Simulation summary

DFT-HSE06 gives wurtz-stannite CdLi<sub>2</sub>S<sub>4</sub>Sn a formation enthalpy of -0.97 eV per atom.